{"compound": "Hf2TlS", "space_group": "P-6m2", "method": "PBEsol with the coupling to phonons", "linear specific heat coefficient [mJ/(mol K²)]": 6.27}
{"compound": "Li2Ca3Al7", "space_group": "R-3m, #166", "method": "PBEsol with the coupling to phonons", "linear specific heat coefficient [mJ/(mol K²)]": 15.69}
{"compound": "L10 AgAu", "space_group": "P4/mmm", "method": "PBEsol with the coupling to phonons", "linear specific heat coefficient [mJ/(mol K²)]": 1.47}
{"compound": "CuBe", "space_group": "Pm-3m", "method": "PBEsol with the coupling to phonons", "linear specific heat coefficient [mJ/(mol K²)]": 1.52}
{"compound": "Au5Cd", "space_group": "R32, #155", "method": "PBEsol with the coupling to phonons", "linear specific heat coefficient [mJ/(mol K²)]": 4.94}
{"compound": "Li2InPb2", "space_group": "I4/mmm, #139", "method": "PBEsol with the coupling to phonons", "linear specific heat coefficient [mJ/(mol K²)]": 6.97}
{"compound": "Hf2Zn", "space_group": "I4/mmm, #139", "method": "PBEsol with the coupling to phonons", "linear specific heat coefficient [mJ/(mol K²)]": 7.26}
{"compound": "Li2ZnGa", "space_group": "F-43m", "method": "PBEsol with the coupling to phonons", "linear specific heat coefficient [mJ/(mol K²)]": 2.95}